Simulation summary

monoclinic LaRuO4F [C2/m]
functional: r²SCAN
electron mass (along c): 9.6 m_e
electron mass (along b): 12 m_e

hexagonal ScHBrCl [P63mc]
functional: r2SCAN+rVV10
electron mass (in the ab plane): 3.1 m_e
electron mass (along c): 1.4 m_e

SrV2O6 [C222]
functional: r²SCAN
electron mass (along b): 2.4 m_e
electron mass (along a): 4.9 m_e
electron mass (along c): 10 m_e

monoclinic C12H10MnN4O10 [C2/c]
functional: r2SCAN+rVV10
electron mass (at 11° from [10−1]): 8.9 m_e
electron mass (along b): 11 m_e
electron mass (at 4° from [101]): 11 m_e

triclinic KMnSe2 [P-1]
functional: r2SCAN+rVV10
electron mass (at 11° from a): 1.2 m_e
electron mass (at 5° from c): 5.7 m_e
electron mass (at 3° from the normal to the ac plane): 35 m_e

monoclinic HgZn2Se3 [Cc]
functional: r2SCAN+rVV10
electron mass (at 9° from the normal to the bc plane): 0.085 m_e
electron mass (along b): 0.088 m_e
electron mass (at 9° from c): 0.092 m_e

monoclinic Na2NpTe3 [C2/m]
functional: r2SCAN+rVV10
electron mass (at 5° from a): 30 m_e

trigonal SrHgPaBr6 [P-31c]
functional: r2SCAN+rVV10
electron mass (in the ab plane): 18 m_e